At the r2SCAN+U level, MnSnTeO6 [#163] (at 600 K) shows a phononic part of the thermal conductivity of 3.8 W/mK, an isotopically pure lattice thermal conductivity of 3.8 W/mK, a lattice thermal conductivity κ_L for 100 nm grains of 3.0 W/mK, a lattice heat diffusivity of 1.2 mm²/s, a heat capacity at constant volume (C_v) of 3.11 MJ/(m³ K) and a C_v-weighted anharmonic phonon linewidth as % of frequency of 2.9. At the r2SCAN+U level, MnSnO4 [Cmmm] (at 600 K) shows a lattice thermal conductivity (κ_l) along [100] of 16 W/mK, a b-direction phonon thermal conductivity k_ph of 11 W/mK and a phonon thermal conductivity parallel to c of 24 W/mK. At the r2SCAN+rVV10 level, Cu2WTe4 [#111] (at 600 K) shows a lattice thermal conductivity (κ_l) along [100] of 2.0 W/mK, a b-direction phonon thermal conductivity k_ph of 2.0 W/mK and a phonon thermal conductivity parallel to c of 0.49 W/mK. At the r2SCAN+rVV10 level, MnGe2Se4 [R-3m] (at 300 K) (remark: metallic, and in good metals electrons carry most of the heat; the lattice part leaves out scattering by electrons, so may be too high) shows a lattice thermal conductivity (κ_l) along [100] of 5.5 W/mK, a b-direction phonon thermal conductivity k_ph of 5.5 W/mK and a phonon thermal conductivity parallel to c of 0.81 W/mK.